DFT results

compound; space group; system; theory; remark; result
AuIn2; Fm-3m; +1.5% uniaxial strain along [110]; HSE06; -; "density of states within about 0.2 eV of the Fermi level 0.308 states/eV per atom; mean Fermi velocity 13.73 10⁵ m/s; energy relative to the unstrained cell 0.995 meV/atom; uniaxial stress, positive in tension 0.717 GPa"
Sc3Rh2Pt; P4/mmm; -3% biaxial strain in the (001) plane, other dimensions held; LDA (VWN); doubtful: the k-mesh, or the interpolation on it, may be too coarse; density of states within about 0.2 eV of the Fermi level 0.432 states/eV per atom